Computed values

When α-cristobalite gallium(III) phosphate is calculated with r²SCAN, the ΔE<sub>f</sub> is -2.3 eV per atom. Experiment gives GaPO4 (trigonal, P3121) a formation enthalpy of -2.441 eV/atom. We ran r²SCAN on ScHfN<sub>2</sub> (space group R-3m, No. 166) and found that its ΔE<sub>f</sub> is -2.1 eV per atom. When Cs<sub>3</sub>Eu<sub>2</sub>Cl<sub>9</sub> (space group P-3m1, No. 164) is calculated with r2SCAN+rVV10, the ΔE<sub>f</sub> is -2.4 eV per atom. We ran r²SCAN on BeAl<sub>4</sub>P<sub>4</sub>Se (space group Pmn2<sub>1</sub>, No. 31) and found that its ΔE<sub>f</sub> is -0.8 eV per atom.